DFT results

Sr3SbBO3 (#194), Li at the Sr position (LiSr), Wyckoff 4f, x = 1/3, y = 2/3, z = 0.61 by r²SCAN with HSE06 band edges (remark: further charges may be stable) -> emission bandwidth at 300 K for electron capture by a center of charge 0 0.38 eV
Y2WO6 (P212121), N on O's site, site 4a at 0.18 0.64 0.82 by r²SCAN with HSE06 band edges (remark: further charges may be stable) -> emission bandwidth at 300 K for electron capture by a center of charge 0 0.74 eV
BaY2Si2O7F2 (P-1), K on Ba's site by r²SCAN with HSE06 band edges (remark: further charges may be stable) -> emission bandwidth at 300 K for electron capture by a center of charge 0 0.73 eV
SrZr(PO4)2 (#2), antisite Zr on the Sr sublattice (ZrSr) by r²SCAN with HSE06 band edges (remark: further charges may be stable) -> emission linewidth at 300 K for hole capture by the +1 charge state 0.76 eV
MgCdTe2 (I-42d), V on Mg's site by r²SCAN+rVV10 with HSE06 band edges -> emission bandwidth at 300 K for electron capture by a center of charge +1 0.30 eV
ordered In0.2Al0.8Sb (#44), antisite Sb on the Al sublattice (SbAl), 4d site at (0, 0.2, 0.0) by r²SCAN+rVV10 with HSE06 band edges (remark: further charges may be stable) -> emission bandwidth at 300 K for electron capture by a center of charge +1 0.18 eV
NaPrO2 (I41/amd), Na on Pr's site by r²SCAN with HSE06 band edges (remark: further charges may be stable) -> emission bandwidth at 300 K for electron capture by a center of charge -1 0.57 eV
La2MgGeO6 (#148), Ca at the La position (CaLa) by r²SCAN with HSE06 band edges -> emission bandwidth at 300 K for electron capture by a center of charge 0 0.70 eV
SrGaTaO5 (#15), Ti at the Ta position (TiTa) by r²SCAN with HSE06 band edges -> emission bandwidth at 300 K for electron capture by a center of charge 0 0.70 eV
SnGeS3 (#14), Fe at the Ge position (FeGe) by r²SCAN+rVV10 with HSE06 band edges (remark: further charges may be stable) -> emission linewidth at 300 K for hole capture by the -2 charge state 0.31 eV
CdGeN2 (I-42d), N vacancy by r²SCAN with HSE06 band edges -> emission bandwidth at 300 K for electron capture by a center of charge +2 0.41 eV
ZnMoTeO6 (P21212), Te on Mo's site by r²SCAN+rVV10 with HSE06 band edges -> emission linewidth at 300 K for hole capture by the -2 charge state 0.46 eV
InNbO4 (#12), antisite Nb on the In sublattice (NbIn) by r²SCAN with HSE06 band edges -> emission linewidth at 300 K for hole capture by the +1 charge state 0.55 eV
tetragonal YNbO4, Y self-interstitial (Y_i) by r²SCAN with HSE06 band edges (remark: further charges may be stable) -> emission linewidth at 300 K for hole capture by the +2 charge state 0.65 eV
LiVO2(TeO3) (#19), O monovacancy (v_O), 4a (0.18, 0.68, 0.08) by r²SCAN with HSE06 band edges (remark: further charges may be stable) -> emission linewidth at 300 K for hole capture by the +1 charge state 0.62 eV
X1-La2SiO5, Si monovacancy (VSi) by r²SCAN with HSE06 band edges (remark: further charges may be stable) -> emission bandwidth at 300 K for electron capture by a center of charge -3 0.80 eV
CaMgB14 (#74), B monovacancy (VB), 8h site at (0, 0.14, 0.38) by r²SCAN with HSE06 band edges -> emission linewidth at 300 K for hole capture by the 0 charge state 0.30 eV
cubic Y2O3 (Ia-3), Na on Y's site, site 8a at 0 0 0 by DD-RSH-CAM -> emission bandwidth at 300 K for electron capture by a center of charge -1 0.71 eV
cubic Dy2O3, W in an interstitial position (W_i) by HSE06 (remark: further charges may be stable) -> emission linewidth at 300 K for hole capture by the +2 charge state 0.61 eV
Ca4Ta2O9 (#14), antisite Ta on the Ca sublattice (TaCa), 2d site at (0.5, 0, 0.5) by r²SCAN with HSE06 band edges (remark: further charges may be stable) -> emission linewidth at 300 K for hole capture by the +2 charge state 0.61 eV
ordered Mg0.75Cd0.25Te (#215), Te monovacancy (VTe) by r²SCAN+rVV10 with HSE06 band edges -> emission linewidth at 300 K for hole capture by the +1 charge state 0.54 eV
LiCuCO3 (P21/c), interstitial O by r²SCAN with HSE06 band edges (remark: further charges may be stable) -> emission linewidth at 300 K for hole capture by the -2 charge state 0.49 eV
scheelite-type BaMoO4 (I41/a), Ta on Mo's site by r²SCAN with HSE06 band edges (remark: further charges may be stable) -> emission bandwidth at 300 K for electron capture by a center of charge 0 0.62 eV
BaB2Se4 (#9), Be at the B position (BeB), 4a (0.08, 0.48, 0.91) by r²SCAN+rVV10 with HSE06 band edges (remark: further charges may be stable) -> emission bandwidth at 300 K for electron capture by a center of charge 0 0.48 eV
Li5TaO5 (#12), O self-interstitial (O_i) by r²SCAN with HSE06 band edges -> emission bandwidth at 300 K for electron capture by a center of charge -1 0.83 eV
NaZnPO4 (P21/c), interstitial Na by r²SCAN with HSE06 band edges (remark: further charges may be stable) -> emission linewidth at 300 K for hole capture by the 0 charge state 0.90 eV
Y3GaS6 (#36), vanadium at the Ga position by r²SCAN with HSE06 band edges -> emission bandwidth at 300 K for electron capture by a center of charge +1 0.41 eV
Sr3Ta6Si4O26 (P-62m), Ti on Ta's site by r²SCAN with HSE06 band edges -> emission bandwidth at 300 K for electron capture by a center of charge 0 0.78 eV
BiTa7O19 (#188), Ta self-interstitial (Ta_i) by r²SCAN with HSE06 band edges (remark: further charges may be stable) -> emission linewidth at 300 K for hole capture by the +4 charge state 0.69 eV
Ca4Nb2O9 (#14), F at the O position (FO), at (0.17, 0.17, 0.55) on a 4e lattice site by r²SCAN with HSE06 band edges (remark: further charges may be stable) -> emission linewidth at 300 K for hole capture by the 0 charge state 0.70 eV
CdZn3Se4 (P-4m2), Se on Cd's site by r²SCAN+rVV10 with HSE06 band edges -> emission linewidth at 300 K for hole capture by the -1 charge state 0.54 eV
BaY4Si5O17 (#11), antisite Y on the Ba sublattice (YBa) by r²SCAN with HSE06 band edges -> emission linewidth at 300 K for hole capture by the 0 charge state 0.64 eV